Crystal & Space group & Functional & Result \\
\hline
CrNi3Sb4 & P-3m1, No. 164 & r2SCAN & PDOS(E_F) of chromium 3d orbitals per eV per atom of Cr 0.52; PDOS(E_F) of nickel 3d orbitals per eV per atom of Ni 0.46; PDOS(E_F) of antimony 5s orbitals per eV per atom of Sb 0.067; PDOS(E_F) of antimony 5p orbitals per eV per atom of Sb 0.31 \\
Zr2Co2In & Cmmm, No. 65 & r2SCAN & PDOS(E_F) of zirconium 4d orbitals per eV per atom of Zr 0.65; PDOS(E_F) of cobalt 3d orbitals per eV per atom of Co 0.33; PDOS(E_F) of indium 5s orbitals per eV per atom of In 0.032; PDOS(E_F) of indium 5p orbitals per eV per atom of In 0.26 \\